Simulation summary

Ge7 Pd12 Sc2 [P-6, hexagonal]
functional: DFT-r2SCAN
PDOS(EF) of scandium 3d orbitals per eV per atom of Sc: 0.83
PDOS(EF) of palladium 4d orbitals per eV per atom of Pd: 0.15
PDOS(EF) of germanium 4s orbitals per eV per atom of Ge: 0.033
PDOS(EF) of germanium 4p orbitals per eV per atom of Ge: 0.27

Al5 La1 Ni1 Pd1 [Imm2, orthorhombic]
functional: DFT-r2SCAN
PDOS(EF) of lanthanum 5d orbitals per eV per atom of La: 0.46
PDOS(EF) of lanthanum 4f orbitals per eV per atom of La: 0.084
PDOS(EF) of nickel 3d orbitals per eV per atom of Ni: 0.30
PDOS(EF) of palladium 4d orbitals per eV per atom of Pd: 0.14
PDOS(EF) of aluminum 3p orbitals per eV per atom of Al: 0.22